hexagonal lanthanum manganese aluminum sulfide La3MnAlS7 [P63, #173] by r2SCAN => combined compliance S11 + S12 (0 K) 12.3 1/TPa, elastic compliance S$_{13}$ at 0 K -8.60 1/TPa, elastic compliance S$_{33}$ at 0 K 27.1 1/TPa
CaLu2O4 [Pnma] by r2SCAN => elastic compliance S$_{11}$ at 0 K 6.29 1/TPa, elastic compliance S$_{22}$ at 0 K 3.79 1/TPa, elastic compliance S$_{33}$ at 0 K 4.40 1/TPa, elastic compliance S$_{12}$ at 0 K -1.28 1/TPa, elastic compliance S$_{13}$ at 0 K -0.93 1/TPa, elastic compliance S$_{23}$ at 0 K -0.94 1/TPa
Ca3Al3NbSi2O14 [P321] by r2SCAN => combined compliance S11 + S12 (0 K) 5.52 1/TPa, elastic compliance S$_{13}$ at 0 K -1.81 1/TPa, elastic compliance S$_{33}$ at 0 K 5.45 1/TPa
tetragonal SnO by r2SCAN+rVV10 => combined compliance S11 + S12 (0 K) 5.31 1/TPa, elastic compliance S$_{33}$ at 0 K 27.6 1/TPa
Y$_6$MoO$_{12}$ [No. 148] by r2SCAN => combined compliance S11 + S12 (0 K) 3.46 1/TPa, elastic compliance S$_{13}$ at 0 K -1.25 1/TPa, elastic compliance S$_{33}$ at 0 K 4.70 1/TPa
Bi2In4S9 [P-3c1] by r2SCAN => combined compliance S11 + S12 (0 K) 8.10 1/TPa, elastic compliance S$_{13}$ at 0 K -4.20 1/TPa, elastic compliance S$_{33}$ at 0 K 14.0 1/TPa
MgZnSn2As4 [I-4] by r2SCAN+rVV10 => combined compliance S11 + S12 (0 K) 12.7 1/TPa, elastic compliance S$_{13}$ at 0 K -6.88 1/TPa, elastic compliance S$_{33}$ at 0 K 19.1 1/TPa
NiCu$_3$ [No. 65] by r2SCAN => elastic compliance S$_{11}$ at 0 K 6.27 1/TPa, elastic compliance S$_{22}$ at 0 K 12.8 1/TPa, elastic compliance S$_{33}$ at 0 K 6.56 1/TPa, elastic compliance S$_{12}$ at 0 K -5.33 1/TPa, elastic compliance S$_{13}$ at 0 K 1.00 1/TPa, elastic compliance S$_{23}$ at 0 K -5.63 1/TPa